First-principles data

crystal & space group & system & functional & remark & enthalpy of formation [eV per atom] & expt. \\
\hline
CeNiSb2 & P4/nmm & - & r²SCAN+rVV10 & - & -0.80 & - \\
InB5P3As3 & Cm & - & SevenNet-0 (machine-learned potential) & - & -0.08 & - \\
LaIrFeB2 & I-4m2 & - & r²SCAN+rVV10 & - & -0.48 & - \\
D03 Fe3Ga & Fm-3m & - & OFR2 & - & -0.07 & - \\
Al$_3$Ni$_2$Pt & P4/mmm & - & PET-OMat-S (machine-learned potential) & - & -0.74 & - \\
Li2ThGe2 & I4/mmm & - & r²SCAN & - & -0.60 & - \\
sillenite TiBi$_{12}$O$_{20}$ & - & - & MS2 & - & -1.39 & - \\
Sr3MoO6 & R-3 & - & HSE & - & -2.64 & - \\
Rb2PbCd2Se4 & C2/m & - & r²SCAN+rVV10 & - & -0.98 & - \\
NaCl-type barium telluride & - & - & rVV10 & - & -1.82 & formation enthalpy -269.6 kJ/mol \\
Ti$_{0.5}$Mn$_{0.5}$B$_2$ & P6/mmm & random alloy & r²SCAN & - & -0.67 & - \\
BaGeAs$_2$ & C2/c & - & HSE06+D3 & - & -0.65 & - \\
MgSnF4 & Cmc21 & - & r²SCAN & - & -3.09 & - \\
ReSm$_3$O$_8$ & P2$_1$/c & - & r²SCAN & - & -3.10 & - \\
La2CuGa3 & Pmm2 & - & r²SCAN & - & -0.64 & - \\
SrGeTe3 & P21/c & - & r²SCAN+rVV10 & - & -0.76 & - \\
K$_2$Mg$_2$SbBi & P4mm & - & GGA-PBEsol & - & -0.55 & - \\
ZnIrCoNb & F$\bar{4}$3m & - & r²SCAN & - & -0.39 & - \\
Nb$_4$Zr & C2/m & - & r²SCAN & - & 0.06 & - \\
La2Br4ICl & Amm2 & - & r²SCAN & - & -2.40 & - \\
GaBAs$_2$ & P3m1 & - & SCAN & doubtful: it includes the strain energy of another functional's geometry & 0.01 & - \\
4H-tin diselenide & - & - & HSE06+D3 & - & -0.45 & SnSe2 (P-3m1): formation enthalpy -124.7 kJ/mol, or -0.4308 eV/atom (298 K) \\
CdTlBrCl$_2$ & Cmcm & - & r²SCAN+rVV10 & - & -1.18 & - \\
ScHgCsCl$_6$ & P312 & - & HSE & - & -1.75 & - \\